Calculated properties

- Rh5Y2Sb2 (P4/mmm): r2SCAN meta-GGA unit cell volume 171.3 Å³, number of atoms in the cell 9
- Bi2KRb3O5 (Cm): r2SCAN meta-GGA unit cell volume 521.8 Å³, number of atoms in the cell 22
- MoTe2 (P21/m): PBE+D3(BJ) unit cell volume (12 atoms) 288.5 Å³
- zirconium silicate (I-4m2): rigid-ion Morse (force field) (remark: doubtful: it relaxed to a cell whose proportions differ from the given one's by over 8%) unit cell volume 140.9 Å³, number of atoms in the cell 12, volume per atom 11.74 Å³
- Ir3Ge (I4/mcm): DFT-LDA unit cell volume 222.2 Å³, number of formula units Z 4
- wurtzite CdTe (P63mc): Stillinger-Weber (force field) unit cell volume (Z = 2) 136.0 Å³
- NbCoAl (P-62m): r2SCAN meta-GGA unit cell volume 128.7 Å³, number of formula units Z 3
- Mn7Ag8LaF48 (P1): r2SCAN+U unit cell volume 844.2 Å³, number of formula units Z 1